According to r²SCAN+rVV10 with HSE06 band edges, substitutional F on the Se site in Zr2SeS3 (C2/m, no. 12) (growth conditions giving the lowest defect formation energy) has a formation energy (EF = Eg/2) of 0.16 eV.
At the r²SCAN level, AgPdY (I4mm, no. 107) shows a reflectance (λ = 450 nm) of 34 %, a reflectance (λ = 550 nm) of 30 %, a reflectance (λ = 633 nm) of 46 % and a reflectance (λ = 650 nm) of 50 %.
According to r²SCAN+U, FeCaSrBaO6 (F-43m, no. 216) has an intraband plasma frequency of 1.65 eV, a square root of the mean-square Fermi velocity of 1.87 ×10⁵ m/s, a λ × ρ0 of 35.7 ×10⁻¹⁶ Ω m² and a current spin polarisation P of -100 %.
According to r²SCAN, MoSi2CN3 (Pnma, no. 62) has a theoretical density of 4.58 g cm⁻³, an energy above the convex hull of competing phases of 314 meV per atom, a cohesive energy (E_coh) of 5.92 eV atom⁻¹ and a Fermi-level density of states of 0.28 per eV per atom.
According to r²SCAN+rVV10 with HSE06 band edges, an Al vacancy in AlCdCuTe3 (Cm, no. 8) (growth conditions giving the lowest defect formation energy) has a defect formation energy at the valence band maximum (q = -2) of 2.21 eV and a defect formation energy at the valence band maximum (q = -3) of 3.23 eV.
According to HSE, the (001) surface of LiGaBr4 (P21/c) (ending in Br over Br and Li, from the bulk band edges) has a surface ionization potential of 7.9 eV.
At the r²SCAN level, melt-quenched amorphous Co0.83Fe0.07B0.1 (remark: a learned potential made the glass) shows a density (d) of 8.563 g cm⁻³, a mean coordination number of 12.365, a bond length averaged over all bonds of 2.458 Å and an energy of formation of 0.071 eV atom⁻¹.
According to r²SCAN+U, Mn2La2RaO7 (I4/mmm, no. 139) has a density of states at the Fermi energy of 0.081 per eV per atom.
At the DFT-LDA level, substitutional Se on the S site (site 1 of 4) in VTiZr2S8 (P-3m1, no. 164) (1/24 substitution) shows a M_tot per cell of 3.035 Bohr magnetons and a largest atomic spin magnetic moment of 1.031 Bohr magnetons.
At the r²SCAN level, Pt3Nb2 (Immm, no. 71) shows a mean ε2 over 800–2500 nm (interband only, no Drude term) of 33.
At the r²SCAN+U+rVV10 shifted to the HSE06 gap level, Fe(CF3SO3)2·6H2O (P-1, no. 2) shows a n (λ = 589 nm, E nearly ⊥ ab) of 1.47, a 589 nm refractive index along an indicatrix axis inclined at 4° to b of 1.52 and a RI at 589 nm (along a) of 1.53.
At the r²SCAN level, IrAs3 (Im-3) shows a polycrystalline shear modulus G of 96.9 GPa, a polycrystalline Young's modulus E of 237 GPa, a polycrystalline Poisson's ratio ν of 0.225, an elastic constant C12 of 73.2 GPa, an elastic constant C13 of 73.2 GPa and an elastic constant C44 of 91.4 GPa.
At the r²SCAN+rVV10 level, a configurationally random alloy of Mo0.143Zr0.857S2 (P-3m1, no. 164) shows a volume of 22 Å³/atom.
According to r²SCAN with HSE06 band edges, antisite S on the Zn sublattice in cubic In2ZnS4 (Fd-3m, no. 227) (growth conditions giving the lowest defect formation energy) (remark: further charges may be stable) has a formation energy (EF = Eg/2) of 1.65 eV.
At the r²SCAN with HSE06 band edges level, a crystalline Mg3Zr gate on amorphous Al2O3, with 7 O/nm² at the interface (remark: a learned potential made the glass; doubtful) shows a p-type Schottky barrier of 5.201 eV.
At the r²SCAN+rVV10 level, La4SrP5 (Immm, no. 71) shows a formation energy of -1.6 eV atom⁻¹.
According to r²SCAN, BaPb3O4 (P-62c) has an average Ba Bader charge of 1.59 e, an average Pb Bader charge of 1.15 e and an average O Bader charge of -1.26 e.
According to r²SCAN+U, α-Cr2O3 has a formation energy of -2.4 eV atom⁻¹. Experimentally, it has a formation enthalpy of -1128.4 kJ/mol, or -2.339 eV/atom (hexagonal, 298 K).
According to HSE06 + SOC, electron carriers in CuC2N3 (Cmcm, no. 63) has a thermoelectric power (TEP) at room temperature with doping of 1e+18 per cubic centimetre of -455 uV/K, a thermoelectric power (TEP) at room temperature with doping of 1e+19 per cubic centimetre of -262 uV/K, a thermoelectric power (TEP) at room temperature with doping of 1e+20 per cubic centimetre of -100 uV/K and a thermoelectric power (TEP) at room temperature with doping of 1e+21 per cubic centimetre of -29 uV/K.
According to r²SCAN, Ac2Ge2O7 (P-1, no. 2) has a volume of 16 Å³/atom.
According to HSE, NaGaSeS (Cc) has a computed smallest direct band-gap energy Eg,dir of 3.28 eV and a computed electronic band gap Eg with SOC included of 3.26 eV.
According to r²SCAN+SOC, AlB3P2As2 (Cmm2, no. 35) has a computed electronic band gap of 0.8 eV.
According to r²SCAN, AgSn2(PO4)3 (R-3) has a computed smallest direct band-gap energy Eg,dir of 3.15 eV and a computed electronic band gap Eg with SOC included of 3.06 eV.
At the HSE06 + SOC level, Ca6Si2NF (Fm-3m, no. 225) shows an undoped Seebeck coefficient at room temperature in the density-of-states scattering model of -386 uV/K, an undoped Seebeck coefficient at 600 K in the density-of-states scattering model of -178 uV/K and an undoped Seebeck coefficient at 900 K in the density-of-states scattering model of -113 uV/K.